Simulation summary

Formula; Symmetry; Case; Functional; Remark; Result
ThAuSi; P-6m2; -; r2SCAN meta-GGA; -; "plasma frequency 3.49 eV; rms Fermi velocity 3.69 ×10⁵ m/s; resistivity times mean free path 16.1 ×10⁻¹⁶ Ω m²; lowest plasma frequency 3.35 eV; highest plasma frequency 3.76 eV; resistivity times mean free path along best axis 12.9 ×10⁻¹⁶ Ω m²"
R-3 ZnSnF6(01-12) on R3c BiAlO3(11-20); -; -; r2SCAN+rVV10 with HSE06 band edges; -; valence offset (film less substrate) -3.14 eV
CsSrMn₂I₈; P3̄; -; r2SCAN+U+rVV10; -; calculated band gap 0.00 eV
Ba3Fe2TeO9; P63mc; -; r2SCAN+U; -; magnetic moment 0.00 μB/atom
NaH₆TeO₆F; R3; -; r2SCAN+rVV10; -; elastic constant (C15) -3.9 GPa
Sr4SbAsO; I4mm; -; r2SCAN and r2SCAN+rVV10; -; "electronic permittivity 6.89; ionic permittivity 11.5; refractive index 2.63; birefringence 0.064; reflectance below the gap 0.201; electronic polarisability 32.0 Å³ per formula unit"
Mo2SSe2Te; R3m; -; MACE-MPA-0+D3(BJ) (machine-learned potential); -; formation energy -0.63 eV/atom
BaPtF; R3̄m; electrons as charge carriers; r2SCAN+SOC; The undoped crystal's own electrons and holes change the coefficient by 10 μV/K or more up to 10¹⁸ per cm³ at 600 K and up to 10¹⁹ at 900 K, and the second set's often at heavier doping and lower temperature too. Those values hang on the gap, and on giving electrons and holes the same relaxation time. r2SCAN usually makes a gap too narrow. HSE06 gives these bands a gap of 0.75 eV; "highest power factor over relaxation time (with a coefficient of at least 100 microvolt per K, 600 K) 6.8 ×10¹⁰ W/(m K² s); highest power factor over relaxation time (with a coefficient of at least 100 microvolt per K, 900 K) 13 ×10¹⁰ W/(m K² s)"
Y₃GaTe₂; Immm; -; HSE06 hybrid DFT; -; calculated band gap with spin-orbit coupling 0.00 eV
Hf4ZrS8Te2; -; P substituting for S (site 2 of 4) in a sheet, 1 in 24; r2SCAN meta-GGA; -; work function 5.67 eV
B5N4As; I-4; -; GGA-PBEsol; -; "lowest optical phonon at the zone centre (negative if imaginary) 374.3 cm⁻¹; mean electronic relative permittivity 6.080; mean lattice thermal conductivity at 300 K 102.9 W/(m K); lattice thermal conductivity across the c axis at 300 K 101.6 W/(m K); lattice thermal conductivity along the c axis at 300 K 105.5 W/(m K); mean lattice thermal conductivity at 300 K with a single isotope of each element 111.4 W/(m K)"
R-3m RbPrSe2(10-14) on Pnnm RuSb2(110); -; -; r2SCAN+rVV10 with HSE06 band edges; 4f levels left out; "valence offset (film less substrate) -1.11 eV; conduction offset (film less substrate) 0.88 eV"
Ba₃Rh₂O₉; R3̄c; -; r2SCAN shifted to the HSE06 gap; -; "refractive index at 589 nm (across c) 3.17; refractive index at 589 nm (along c) 3.64"
IrAl₅; Pmmm; -; r2SCAN meta-GGA; -; longest distance from Ir to its first shell of neighbours 2.862 Å
MgSi₀.₁₂₅Ge₀.₈₇₅As₂; I4̄2d; chemically disordered alloy; r2SCAN meta-GGA; -; volume 24.5 Å³/atom
ScIn(BO3)2; R-3; (01-12) surface, ending in half a plane of O over half a plane of B2O2, half a plane of O and ScIn, from the bulk band edges; HSE06 hybrid DFT; -; surface ionization energy 9.06 eV
Ta₂WTi; P4/mmm; -; EAM (force field); -; "shear modulus (Hill average) 74.10 GPa; Young's modulus (Hill average) 196.1 GPa; elastic constant C11 251.3 GPa; elastic constant C12 150.5 GPa; elastic constant C13 155.9 GPa; elastic constant C33 236.1 GPa"
NiRuZnGa; Pmmm; -; r2SCAN meta-GGA; -; volume 12.7 Å³/atom
Ta₃W₄Mo; Pmm2; -; EAM (force field); -; volume 17.1 Å³/atom
TiZr3C3; R3m; -; r2SCAN meta-GGA; -; volume 14.3 Å³/atom
AgHgPS₄; Pc; -; r2SCAN meta-GGA; -; "gap slope with pressure 38.9 meV/GPa; calculated gap slope with log volume -1.31 eV; calculated least direct gap slope with log volume -1.68 eV; hydrostatic bulk modulus 33.8 GPa"
YAuSi; P6₃/mmc; -; r2SCAN meta-GGA; -; "unscreened plasma energy of free electrons 3.65 eV; least unscreened plasma energy over polarisations 3.30 eV; lowest plasmon 14.40 eV; plasmonic quality −ε1/ε2 at 633 nm 0.47; sunlight absorbed by an opaque piece 48 %; daylight through a 10 nm film 41 %"
FrK₂Ga₉; I4̄m2; -; HSE06 hybrid DFT; -; calculated band gap 0.37 eV
HfNiSi; F4̄3m; -; r2SCAN meta-GGA; -; magnetic moment 0.00 μB/atom